formula; space group; functional; result
orthorhombic ThNi; No. 62; DFT (r2SCAN); unit cell volume (Z = 8) 342.7 Å³
bcc W; -; DFT-PBE; "volume of the conventional unit cell 32.24 Å³; number of atoms in the cell 2; volume per atom 16.12 Å³"
MoCr2Ge; Ama2; PET-OMat-S (machine-learned potential); unit cell volume (16 atoms) 210.8 Å³
B1 NaI; -; PBE0; "volume of the conventional unit cell 273.1 Å³; number of atoms in the cell 8"